DFT results

With r2SCAN, we obtain for orthorhombic Mg5Pd6Sb (Cmmm) a colour CIELAB (L*) of 78, a colour CIELAB (a*) of 6, a colour CIELAB (b*) of 10 and a colour CIELAB (C*) of 12.
Calculations on tetragonal La8O8Te3Se (P4/mmm) with r2SCAN yield a vibrational free energy (50 K) of 40 meV/atom, a vibrational free energy (100 K) of 36 meV/atom, a vibrational free energy (200 K) of 18 meV/atom, a vibrational free energy (298 K) of -10 meV/atom, a vibrational free energy (600 K) of -137 meV/atom and a vibrational free energy (1000 K) of -362 meV/atom.
With HSEsol, we obtain for tetragonal CsKCu2C4 (P4/mmm) (+1.5% biaxial strain in the (001) plane, other dimensions held) a calculated smallest direct gap of 3.095 eV.
Calculations on rhombohedral Nb3Sb(PO4)6 (R3) with r2SCAN+SOC yield a valence spin splitting of 0.00 meV and a conduction spin splitting of 0.00 meV.
With r2SCAN+rVV10, we obtain for triclinic C10H12N2OS2 (P-1) an electrons per atom (filled shells, N 2p) of 3.2, a band centre from the valence band top (filled shells, N 2p) of -5.62 eV, an electrons per atom (filled shells, S 3p) of 4.0 and a band centre from the valence band top (filled shells, S 3p) of -2.38 eV.
With r2SCAN, we obtain for tetragonal MgHf2Ag (P4mm) a permittivity at 633 nm (ε1) of -2.0 and a permittivity at 633 nm (ε2) of 25.
With r2SCAN+U, we obtain for orthorhombic CoIn2TeO8 (Cmmm) (at 300 K) a frequency below which heat is carried in 100 nm grains (50%) of 102 cm-1 and a frequency below which heat is carried in 100 nm grains (90%) of 280 cm-1.
Calculations on Cu substituting for Fe (site 1 of 3) in FeGa (R-3m) (1 in 13) with HSE06 yield a substitution energy of 0.86 eV.